DFT results

At the PBEsol level, CaIrSn in P4/nmm shows a lowest optical-branch frequency at the BZ center (negative for an imaginary mode) of 84.86 cm-1.
According to r2SCAN, tetragonal Al2NiMo in P4/mmm, #123 (remark: doubtful: differences from other cells or methods may come from unequal k-meshes, smearings or other settings) has a lowest optical-branch frequency at the BZ center (negative for an imaginary mode) of 126.6 cm-1.
According to PBEsol, In2Ga2Sb3As in P3m1 (+3% biaxial strain in the (0001) plane) has a lowest optical-branch frequency at the BZ center (negative for an imaginary mode) of 29.66 cm-1.
When MgS (Fm-3m) is measured, the refractive index is 2.268 (at 589 nm, 298 K). When MgS (rock salt, Fm-3m) is measured, the electronic permittivity is 5.1. According to r2SCAN+D4, MgS in R3m has a lowest optical-branch frequency at the BZ center (negative for an imaginary mode) of 78.67 cm-1, a direction-averaged optical dielectric constant of 3.763, a direction-averaged n(0) of 1.940 and a birefringence (ne − no) of 0.015.
At the PBEsol level, monoclinic In6Zn3Hf2La in C2/m, #12 shows a lowest optical-branch frequency at the BZ center (negative for an imaginary mode) of 48.37 cm-1.
At the r2SCAN level, orthorhombic Zn3PbSSe3 in Pmm2, #25 shows a lowest optical-branch frequency at the BZ center (negative for an imaginary mode) of 22.87 cm-1, a direction-averaged optical dielectric constant of 6.968 and a direction-averaged n(0) of 2.640.
At the PBEsol level, hexagonal TiZr4C2Se in P-6m2, #187 shows a lowest optical-branch frequency at the BZ center (negative for an imaginary mode) of 82.10 cm-1.
According to MACE-MPA-0 (machine-learned potential), rhombohedral Ta2NbC2 in R-3m, #166 has a lowest optical-branch frequency at the BZ center (negative for an imaginary mode) of 97.31 cm-1.
According to r2SCAN, trigonal Al3PAs2 in P3m1, #156 (at 3 GPa) has a lowest optical-branch frequency at the BZ center (negative for an imaginary mode) of 70.56 cm-1, a directionally averaged lattice thermal conductivity κL at 300 K of 64.63 W m⁻¹ K⁻¹, a lattice thermal conductivity perpendicular to the c axis at 300 K of 71.20 W m⁻¹ K⁻¹, a phonon thermal conductivity along the c-axis at 300 K of 51.47 W m⁻¹ K⁻¹ and an average lattice thermal conductivity of the isotopically pure crystal at 300 K of 64.63 W m⁻¹ K⁻¹.
According to PET-OMat-S (machine-learned potential), beta-elemental tin in I4_1/amd, #141 has a lowest optical-branch frequency at the BZ center (negative for an imaginary mode) of 59.23 cm-1.
According to PBEsol, tetragonal CuPtPd2 in P4/mmm, #123 has a lowest optical-branch frequency at the BZ center (negative for an imaginary mode) of 102.5 cm-1.
At the Stillinger-Weber (force field) level, hexagonal CdHgSSe in P6_3mc, #186 shows a lowest optical-branch frequency at the BZ center (negative for an imaginary mode) of 39.20 cm-1.
At the PBEsol+SOC level, cubic AlLaH6 in Fm-3m, #225 shows a lowest optical-branch frequency at the BZ center (negative for an imaginary mode) of -279.9 cm-1.
According to PBEsol, wurtzite InP in P63mc (-1.6% biaxial strain in the (11-20) plane) has a lowest optical-branch frequency at the BZ center (negative for an imaginary mode) of 46.60 cm-1.
At the r2SCAN level, HfNb3AuIn in P1 shows a lowest optical-branch frequency at the BZ center (negative for an imaginary mode) of 61.56 cm-1.
At the PBEsol level, tetragonal In3NaP2Te2 in P-4m2, #115 shows a lowest optical-branch frequency at the BZ center (negative for an imaginary mode) of 20.11 cm-1.